- Th3SbO5 [P4/nmm, tetragonal]: r2SCAN+rVV10 volume of the unit cell 301.0 Å³, number of atoms in the cell 18
- cesium titanium oxide (Cs18Ti4O17) [P21/c, monoclinic]: DFT-r2SCAN unit cell volume 2022 Å³, number of atoms in the cell 78
- RaGa2 [P6/mmm]: DFT-r2SCAN cell volume V 91.68 Å³, number of atoms in the cell 3
- BeF2 [Cmc21]: r2SCAN+rVV10 cell volume V 121.7 Å³, number of formula units Z 4